First-principles data

compound  symmetry  functional  unit cell volume [Å³]  number of formula units Z
monoclinic TiZrTe$_4$  P2/m, no. 10  r²SCAN+D3(BJ)  172.8  1
trigonal ScMgTlCl$_6$  P312, no. 149  DFT (PBEsol)  251.6  1